Calculated properties

triclinic Sr$_4$Hf$_3$TiO$_{12}$ (P-1), temperature: 300, grain: 20, mass of: Ti, mass: 178.5 by Boltzmann equation in r2SCAN, with Ti's mass set to 178.5 => direction-averaged κ$_L$ (20 nm grains, 300 K, r²SCAN phonon BTE, one element's mass changed) 2.08 W m⁻¹ K⁻¹